Task: estimate the r²SCAN result for Cu<sub>3</sub>TiSi<sub>3</sub> in No. 63.
Answer: total magnetic moment 0.00 μB per formula unit

Task: estimate the r²SCAN result for Ga<sub>2</sub>Pt<sub>3</sub>Si<sub>4</sub> in No. 139.
Answer: total spin moment 0.00 μB/formula unit

Task: estimate the r²SCAN result for UCs<sub>4</sub>O<sub>5</sub> in No. 79.
Answer: total spin moment 0.00 μB per formula unit

Task: estimate the r²SCAN+rVV10 result for Sc3HgN in Pm-3m, no. 221.
Answer: total spin moment 0.00 μB/formula unit